Calculated properties

When Si_Zr–Hf_Zr in baddeleyite (ZrO2) is calculated with HSE06 (remark: some electrons of Hf_Zr–Si_Zr(-2) may be the host's own; shallow levels aren't counted), the lowest stable net charge is -2 e.